Ca3Cu2Zn (P4/mmm, no. 123) | DFT (r2SCAN) | σ_abs/V for a small spherical nanoparticle in water at λ = 400–700 nm 37 μm²/μm³ | σ_abs/V for a small spherical nanoparticle in water at λ = 700–1350 nm 7.4 μm²/μm³
Co2MoSi (P4/mmm, no. 123) | DFT (r2SCAN) | σ_abs/V for a small spherical nanoparticle in water at λ = 400–700 nm 9.1 μm²/μm³ | σ_abs/V for a small spherical nanoparticle in water at λ = 700–1350 nm 5.1 μm²/μm³
Sr2Ni4GeP3 (P4mm, no. 99) | DFT (r2SCAN) | σ_abs/V for a small spherical nanoparticle in water at λ = 400–700 nm 29 μm²/μm³ | σ_abs/V for a small spherical nanoparticle in water at λ = 700–1350 nm 8.1 μm²/μm³
CsCd4As3 (R-3m, no. 166) | r2SCAN+rVV10 | σ_abs/V for a small spherical nanoparticle in water at λ = 400–700 nm 7.6 μm²/μm³ | σ_abs/V for a small spherical nanoparticle in water at λ = 700–1350 nm 2.5 μm²/μm³
La2Pt4Zn3In (P-4m2, no. 115) | DFT (r2SCAN) | σ_abs/V for a small spherical nanoparticle in water at λ = 400–700 nm 21 μm²/μm³ | σ_abs/V for a small spherical nanoparticle in water at λ = 700–1350 nm 5.0 μm²/μm³
BaNiIn4 (Cmcm, no. 63) | DFT (r2SCAN) | σ_abs/V for a small spherical nanoparticle in water at λ = 400–700 nm 17 μm²/μm³ | σ_abs/V for a small spherical nanoparticle in water at λ = 700–1350 nm 3.9 μm²/μm³
Ca3GaGe3 (Imm2, no. 44) | DFT (r2SCAN) | σ_abs/V for a small spherical nanoparticle in water at λ = 400–700 nm 9.9 μm²/μm³ | σ_abs/V for a small spherical nanoparticle in water at λ = 700–1350 nm 9.1 μm²/μm³
MgPt7Sb2P2 (I4/mmm, no. 139) | DFT (r2SCAN) | σ_abs/V for a small spherical nanoparticle in water at λ = 400–700 nm 12 μm²/μm³ | σ_abs/V for a small spherical nanoparticle in water at λ = 700–1350 nm 4.9 μm²/μm³
LaSn2S4 (Cmcm, no. 63) | r2SCAN+rVV10 | σ_abs/V for a small spherical nanoparticle in water at λ = 400–700 nm 7.7 μm²/μm³ | σ_abs/V for a small spherical nanoparticle in water at λ = 700–1350 nm 3.8 μm²/μm³
ScSe (P63/mmc) | DFT (r2SCAN) | σ_abs/V for a small spherical nanoparticle in water at λ = 400–700 nm 20 μm²/μm³ | σ_abs/V for a small spherical nanoparticle in water at λ = 700–1350 nm 9.5 μm²/μm³
La5ZnSe4 (I4/m, no. 87) | r2SCAN+rVV10 | σ_abs/V for a small spherical nanoparticle in water at λ = 400–700 nm 27 μm²/μm³ | σ_abs/V for a small spherical nanoparticle in water at λ = 700–1350 nm 11 μm²/μm³
Sc3Cu7Zn2 (R-3m, no. 166) | DFT (r2SCAN) | σ_abs/V for a small spherical nanoparticle in water at λ = 400–700 nm 25 μm²/μm³ | σ_abs/V for a small spherical nanoparticle in water at λ = 700–1350 nm 4.4 μm²/μm³
ordered Hf0.5Ti0.5Cr2 (F-43m, no. 216) | DFT (r2SCAN) | σ_abs/V for a small spherical nanoparticle in water at λ = 400–700 nm 9.7 μm²/μm³ | σ_abs/V for a small spherical nanoparticle in water at λ = 700–1350 nm 2.4 μm²/μm³
Ba2AuAl3 (Fmmm, no. 69) | DFT (r2SCAN) | σ_abs/V for a small spherical nanoparticle in water at λ = 400–700 nm 28 μm²/μm³ | σ_abs/V for a small spherical nanoparticle in water at λ = 700–1350 nm 5.4 μm²/μm³
CaLaCuGa (F-43m) | DFT (r2SCAN) | σ_abs/V for a small spherical nanoparticle in water at λ = 400–700 nm 22 μm²/μm³ | σ_abs/V for a small spherical nanoparticle in water at λ = 700–1350 nm 7.2 μm²/μm³
rocksalt HoSe (Fm-3m, no. 225) | DFT (r2SCAN) | σ_abs/V for a small spherical nanoparticle in water at λ = 400–700 nm 58 μm²/μm³ | σ_abs/V for a small spherical nanoparticle in water at λ = 700–1350 nm 3.3 μm²/μm³
SrPd6SiAs3 (P-6m2, no. 187) | DFT (r2SCAN) | σ_abs/V for a small spherical nanoparticle in water at λ = 400–700 nm 21 μm²/μm³ | σ_abs/V for a small spherical nanoparticle in water at λ = 700–1350 nm 5.5 μm²/μm³
Rh2CoAl (P4/mmm, no. 123) | DFT (r2SCAN) | σ_abs/V for a small spherical nanoparticle in water at λ = 400–700 nm 12 μm²/μm³ | σ_abs/V for a small spherical nanoparticle in water at λ = 700–1350 nm 5.0 μm²/μm³
LaTcNiSi2 (I-4m2, no. 119) | DFT (r2SCAN) | σ_abs/V for a small spherical nanoparticle in water at λ = 400–700 nm 17 μm²/μm³ | σ_abs/V for a small spherical nanoparticle in water at λ = 700–1350 nm 6.1 μm²/μm³
Y3Ir7Ga2 (R-3m) | DFT (r2SCAN) | σ_abs/V for a small spherical nanoparticle in water at λ = 400–700 nm 13 μm²/μm³ | σ_abs/V for a small spherical nanoparticle in water at λ = 700–1350 nm 3.2 μm²/μm³
CaPt2GaGe (P4/nmm, no. 129) | DFT (r2SCAN) | σ_abs/V for a small spherical nanoparticle in water at λ = 400–700 nm 30 μm²/μm³ | σ_abs/V for a small spherical nanoparticle in water at λ = 700–1350 nm 5.6 μm²/μm³
Zr4AuInC2 (P-6m2, no. 187) | DFT (r2SCAN) | σ_abs/V for a small spherical nanoparticle in water at λ = 400–700 nm 15 μm²/μm³ | σ_abs/V for a small spherical nanoparticle in water at λ = 700–1350 nm 6.5 μm²/μm³
Sc2IrCu (P4/mmm, no. 123) | DFT (r2SCAN) | σ_abs/V for a small spherical nanoparticle in water at λ = 400–700 nm 23 μm²/μm³ | σ_abs/V for a small spherical nanoparticle in water at λ = 700–1350 nm 6.6 μm²/μm³
Ta2Ru5GaB2 (P4/mbm, no. 127) | DFT (r2SCAN) | σ_abs/V for a small spherical nanoparticle in water at λ = 400–700 nm 7.6 μm²/μm³ | σ_abs/V for a small spherical nanoparticle in water at λ = 700–1350 nm 3.8 μm²/μm³
Zr3Tc2Au (P4/mmm) | DFT (r2SCAN) | σ_abs/V for a small spherical nanoparticle in water at λ = 400–700 nm 9.5 μm²/μm³ | σ_abs/V for a small spherical nanoparticle in water at λ = 700–1350 nm 4.8 μm²/μm³
Mg15Al (P-6m2, no. 187) | DFT (r2SCAN) | σ_abs/V for a small spherical nanoparticle in water at λ = 400–700 nm 4.3 μm²/μm³ | σ_abs/V for a small spherical nanoparticle in water at λ = 700–1350 nm 1.0 μm²/μm³
Ag4ZnGa (Pmm2, no. 25) | DFT (r2SCAN) | σ_abs/V for a small spherical nanoparticle in water at λ = 400–700 nm 17 μm²/μm³ | σ_abs/V for a small spherical nanoparticle in water at λ = 700–1350 nm 2.5 μm²/μm³
CaTa4S8 (P63/mmc, no. 194) | DFT (r2SCAN) | σ_abs/V for a small spherical nanoparticle in water at λ = 400–700 nm 4.9 μm²/μm³ | σ_abs/V for a small spherical nanoparticle in water at λ = 700–1350 nm 5.2 μm²/μm³
Ca2Cu5Zn5 (Pmmm) | DFT (r2SCAN) | σ_abs/V for a small spherical nanoparticle in water at λ = 400–700 nm 30 μm²/μm³ | σ_abs/V for a small spherical nanoparticle in water at λ = 700–1350 nm 2.3 μm²/μm³
ordered BaMg0.5Zn3.5 (P-4m2, no. 115) | DFT (r2SCAN) | σ_abs/V for a small spherical nanoparticle in water at λ = 400–700 nm 21 μm²/μm³ | σ_abs/V for a small spherical nanoparticle in water at λ = 700–1350 nm 5.0 μm²/μm³
Rh5Pd (Cmmm, no. 65) | DFT (r2SCAN) | σ_abs/V for a small spherical nanoparticle in water at λ = 400–700 nm 6.5 μm²/μm³ | σ_abs/V for a small spherical nanoparticle in water at λ = 700–1350 nm 1.4 μm²/μm³
Laves phase U2Fe3Ge | DFT (r2SCAN) | σ_abs/V for a small spherical nanoparticle in water at λ = 400–700 nm 11 μm²/μm³ | σ_abs/V for a small spherical nanoparticle in water at λ = 700–1350 nm 3.1 μm²/μm³